DFT results

ordered SrSn2Sb1.5As0.5 (Cm) was studied in r2SCAN, where its unit cell volume (20 atoms) equals 632.3 Å³. Within PBEsol+U, CrAlCl6 (R-3) is found to have a unit cell volume (hexagonal axes) of 480.2 Å³ and a number of formula units Z of 3. Within r2SCAN, CaTiPb2O6 (P4mm) is found to have a unit cell volume of 141.0 Å³ and a number of formula units Z of 1. Within r2SCAN+SOC, HfTiSn (P-62m) is found to have a unit cell volume (Z = 3) of 183.3 Å³. Li2BaSnTe4 (I-42m) was studied in r2SCAN+rVV10, where its unit cell volume equals 534.1 Å³ and its number of atoms in the cell equals 16. Within r2SCAN, V2GaN (P63/mmc) is found to have a unit cell volume of 93.28 Å³ and a number of atoms in the cell of 8. PtNi6Zn2 (C2/m) was studied in PBEsol, where its unit cell volume equals 205.8 Å³, its number of atoms in the cell equals 18 and its volume per atom equals 11.43 Å³. Within PBEsol, angelellite (Fe4As2O11) (remark: not the ground state) is found to have a unit cell volume of 187.5 Å³, a number of formula units Z of 1 and a volume per atom of 11.03 Å³. hcp Ar was studied in LDA, where its unit cell volume (2 atoms) equals 59.98 Å³ and its volume per atom equals 29.99 Å³. Pb2SnO6 (C2/m) was studied in r2SCAN, where its unit cell volume equals 252.7 Å³ and its number of atoms in the cell equals 18. TeO3 (R-3c) was studied in LDA, where its unit cell volume (hexagonal axes) equals 265.8 Å³, its number of atoms in the cell equals 24 and its volume per atom equals 11.08 Å³. Within r2SCAN+rVV10, Sn3WSSe7 (Pm) is found to have a unit cell volume of 298.9 Å³ and a number of formula units Z of 1. HfCuSi (Pnma) was studied in r2SCAN, where its unit cell volume equals 179.3 Å³ and its number of atoms in the cell equals 12. La2WO6 (P321) was studied in r2SCAN+U, where its unit cell volume (Z = 3) equals 399.3 Å³. Within r2SCAN+rVV10, orthorhombic Bi2SiO5 (Cmc21) is found to have a unit cell volume (32 atoms) of 438.4 Å³. Within MACE-MPA-0 (machine-learned potential), HfGeO4 (I41/a) is found to have a unit cell volume (Z = 4) of 253.2 Å³ and a volume per atom of 10.55 Å³. LiSc2Ti2N5 (P-1) was studied in HSE06, where its unit cell volume equals 202.0 Å³ and its number of formula units Z equals 2. W2Sn2SeTe7 (P3m1) was studied in rev-vdW-DF2, where its unit cell volume equals 322.4 Å³, its number of formula units Z equals 1 and its volume per atom equals 26.87 Å³. GaAl2BP4 (R3m) was studied in HSE06, where its unit cell volume (hexagonal axes) equals 438.0 Å³ and its number of atoms in the cell equals 24. Within vdW-DF2, ordered Mg0.8Zn0.2Se (R3m) is found to have a unit cell volume (hexagonal axes) of 820.8 Å³, a number of atoms in the cell of 30 and a volume per atom of 27.36 Å³. hexagonal La2O2S was studied in rVV10, where its unit cell volume equals 101.1 Å³, its number of formula units Z equals 1 and its volume per atom equals 20.22 Å³. Within r2SCAN+rVV10, Au2SbSe3 (Cm) is found to have a unit cell volume of 589.2 Å³ and a number of formula units Z of 4. RuRh2Al3 (P4/mmm) was studied in PBEsol, where its unit cell volume (6 atoms) equals 78.76 Å³ and its volume per atom equals 13.13 Å³. Within r2SCAN+rVV10, K3Rh8As4Te4 (I4/mmm) is found to have a unit cell volume of 893.4 Å³ and a number of atoms in the cell of 38. Ta6PdPt (Pm-3) was studied in OFR2, where its unit cell volume (8 atoms) equals 136.0 Å³. YMg (R-3m) was studied in PBEsol, where its unit cell volume (hexagonal axes) equals 159.2 Å³ and its number of atoms in the cell equals 6. CsBrF2 (P63/mmc) was studied in r2SCAN, where its unit cell volume (Z = 2) equals 248.0 Å³. CaLa2TiO6 (R-3) was studied in PBE, where its unit cell volume (hexagonal axes) equals 418.0 Å³, its number of atoms in the cell equals 30 and its volume per atom equals 13.93 Å³. MoAu2 (Immm) was studied in EAM (force field), where its unit cell volume (6 atoms) equals 103.7 Å³ and its volume per atom equals 17.28 Å³. Within r2SCAN, LaMnNi2 (Fm-3m) is found to have a unit cell volume of 284.0 Å³, a number of formula units Z of 4 and a volume per atom of 17.75 Å³. Within PBEsol, C54 TiSi2 (Fddd) is found to have a unit cell volume (Z = 8) of 331.0 Å³ and a volume per atom of 13.79 Å³. Within PW91, Ni2AlAs (Pmc21) is found to have a unit cell volume (Z = 2) of 109.5 Å³.